Ga<sub>2</sub>TeSe<sub>2</sub> in I4<sub>1</sub>md, #109, point defect Te<sub>Ga</sub> by HSE (remark: From another starting structure this defect rearranged the whole cell, so a lower form exists, its energies are upper limits, and its levels may be wrong) => transition level above valence band (+2/+1) 0.04 eV, transition level below conduction band (+2/+1) 2.48 eV, transition level above valence band (+1/0) 0.78 eV, transition level below conduction band (+1/0) 1.75 eV, transition level above valence band (0/-1) 0.99 eV, transition level below conduction band (0/-1) 1.53 eV